First-principles data

1. ZrLiAsO5 in C2/c: PBEsol unit cell volume (32 atoms) 428.5 Å³, volume per atom 13.39 Å³